Computed values

When hexagonal NiNbP2 (P6_3/mmc, no. 194) is calculated with r2SCAN, the electron-phonon resistivity at 300 K is 16.4 μΩ cm.
We ran PBEsol on monoclinic Hf2MoVN2 (Pm, no. 6) and found that its electron-phonon resistivity at 300 K is 42.0 μΩ cm.
We ran r2SCAN on trigonal LaMg2Sb2 (P-3m1, no. 164) and found that its electron-phonon resistivity at 300 K is 63.0 μΩ cm.
We ran r2SCAN on hexagonal TaMoInC (P-6m2, no. 187) and found that its electron-phonon resistivity at 300 K is 39.2 μΩ cm.